Calculated properties

[r²SCAN] ilmenite-type ZnGeO3: total magnetic moment = 0.00 μB/formula unit
[r²SCAN] orthorhombic PtCo5Ti6 (space group Immm, #71): magnetic moment = 6.04 μB per formula unit
[r²SCAN] rhombohedral Sn2LiAs2 (space group R-3m, #166): magnetic moment = 0.00 μB/formula unit
[r²SCAN] trigonal SnBiTe (space group P-3m1, #164): magnetic moment per formula unit = 0.00 μB
[HSE] rhombohedral Nb4Li2O11 (space group R-3c, #167): total magnetic moment = 0.00 μB/formula unit
[LDA] triclinic Al2In2Zn3CdAs4S4 (space group P1, #1): total spin moment = 0.00 μB per formula unit
[GGA-PBEsol] cubic CuSe (space group F-43m, #216): total spin moment per formula unit = 0.00 μB
[r2SCAN+rVV10] orthorhombic PtSr2O3 (space group Pmm2, #25): magnetic moment = 0.00 μB/formula unit